First-principles data

According to DFT-r2SCAN, RbEu4F10 in I4/mmm, no. 139 has an electrons per atom (filled shells, Rb 4p) of 6.0, a band centre from the Fermi level (filled shells, Rb 4p) of -11.38 eV, an electrons per atom (filled shells, Eu 5d) of 0.7, a band centre from the Fermi level (filled shells, Eu 5d) of -7.17 eV, an electrons per atom (filled shells, Eu 4f) of 6.7 and a band centre from the Fermi level (filled shells, Eu 4f) of -0.44 eV. According to DFT-r2SCAN, YScNiCu in Amm2 has a field gradient Vzz (Y) of -1.43 ×10²¹ V/m², a field gradient's asymmetry (Y) of 0.71, a field gradient Vzz (Sc) of 1.52 ×10²¹ V/m², a field gradient's asymmetry (Sc) of 0.15, a quadrupole coupling size (Sc) of 8.09 MHz and a highest NQR line (Sc) of 1.73 MHz. At the MACE-MPA-0 (machine-learned potential) level, VMoWS4 in Cm (remark: not the ground state) shows a transverse speed of sound in a polycrystal of 3.172 km/s and an elastic Debye temperature of 415.0 K. According to DFT-r2SCAN, rock-salt MnO has a shear modulus of 62 GPa and a Young's modulus of 165 GPa. When MnO (Fm-3m) is measured, the shear modulus is 68.9 GPa (rock salt, 303 K, Hill average of single-crystal constants, resonance) and the Young's modulus is 176 GPa (polycrystal, 298 K). According to DFT-r2SCAN, La6TeO12 in R-3, no. 148 has an energy above hull of 0.0 meV/atom, a cohesive energy of 6.43 eV/atom, a density of 6.23 g/cm³ and a formation energy with spin-orbit coupling of -3.268 eV/atom. According to r2SCAN+rVV10, BiAuSeS in R3m, no. 160 (remark: without LO-TO splitting) has a highest zone-center phonon of 378 cm-1. At the DFT-r2SCAN level, SrSi4O9 in P-6c2, no. 188 shows a calculated band gap of 5.11 eV. According to DFT-r2SCAN, BaMnN3 in Cmcm, no. 63 has a magnetic moment of 0.00 μB/atom. According to DFT-r2SCAN, Zn2BeO3 in Imm2, no. 44 has a bulk over shear modulus of 2.56, a longitudinal sound speed of 6.97 km/s, a transverse sound speed of 3.53 km/s, a mean sound speed of 3.96 km/s, a Debye temperature of 549 K and a minimum lattice thermal conductivity of 1.7 W/(m K). According to r2SCAN+rVV10, a (20-1) slab of LaTa2O6 in C2/m, no. 12 has a surface energy of 1.04 J/m2. At the vdW-DF level, LaH2Br in R-3m (+0.75% shear strain between [11-20] and [0001]) shows a hole mass (harmonic mean over directions) of 0.629 m_e. According to r2SCAN shifted to the HSE06 gap, Li2SmSbSe4 in P2/m, no. 10 (remark: 4f levels left out) has a calculated onset above band gap of 0.66 eV, an onset of direct absorption at 10 per μm of 2.68 eV, a direct absorption at 589 nm of 0.42 per μm and an efficiency of an ideal solar cell 0.5 μm thick by direct absorption of 12.2 %. According to r2SCAN+rVV10, Na2Pb3Br8 in C2/m has a distance to the next valence band of 0.12 eV. According to DFT-r2SCAN, wurtzite LiCl has an elastic constant (C11) of 38.9 GPa, an elastic constant (C12) of 21.4 GPa, an elastic constant (C13) of 19.1 GPa, an elastic constant (C33) of 39.3 GPa and an elastic constant (C44) of 9.2 GPa. According to r2SCAN+D4, Ga2S3 in Cm, no. 8 has a formation energy of -0.87 eV/atom. Experimentally, Ga2S3 (Cc) has a formation enthalpy of -1.07 eV/atom (298 K). According to rVV10, Pb substituting for Sn in alpha-SnO in P4/nmm (1 in 16) has a substitution energy of 0.31 eV. At the r2SCAN with HSE06 band edges level, Gd on Ag's site in AgGeSiP3 in Cm (in the growth that favours it most) (remark: further charges may be stable) shows a formation energy with Fermi level in mid gap of 2.55 eV. At the DFT-r2SCAN level, La6FePd2 in P21/c, no. 14 shows a states at the Fermi level per eV per atom of its element (La 5d) of 1.04, a states at the Fermi level per eV per atom of its element (La 4f) of 0.10, a states at the Fermi level per eV per atom of its element (Fe 3d) of 0.44 and a states at the Fermi level per eV per atom of its element (Pd 4d) of 0.098. At the DFT-r2SCAN level, LaRu2GeC in Cmcm, no. 63 shows a bulk modulus of 164 GPa. According to DFT-r2SCAN, Ba2RhPtSn4 in Amm2 has a bulk modulus of 59 GPa. According to DFT-HSE06, F migration by the interstitial mechanism in TiO2 (rutile, charge +1) (remark: At the highest saddle the closed shell isn't the lowest electronic state; this method missed its lab check) has a migration barrier (along [1 -1 0]) of 2.95 eV. At the DFT-r2SCAN level, TaFeCo in Imma, no. 74 shows a site moments (Ta) of -0.22 μB, a site moments (Fe) of 2.38 μB and a site moments (Co) of 1.30 μB. At the DFT-r2SCAN level, Ta6S in C2/c, no. 15 (for T = 600 K) (remark: metallic, and in good metals electrons carry most of the heat; the lattice part leaves out scattering by electrons, so may be too high) shows a lattice thermal conductivity within one 100 nm grain (a) of 2.4 W/(m K), a lattice thermal conductivity within one 100 nm grain (b) of 3.0 W/(m K) and a lattice thermal conductivity within one 100 nm grain (c) of 2.1 W/(m K). According to HSE06+SOC, the junction between Ga0.8125Al0.1875Sb and GaSb on GaSb(001) has an electron barrier from the first layer into the second of -0.127 eV, a hole barrier from the first layer into the second of -0.084 eV, a calculated first layer's gap of 0.800 eV and a calculated second layer's gap of 0.589 eV.